Crystal  Space group  Theory  Calculated bandgap [eV]
Hf(SO4)2  Pnma, orthorhombic  HSE06 hybrid DFT  6.23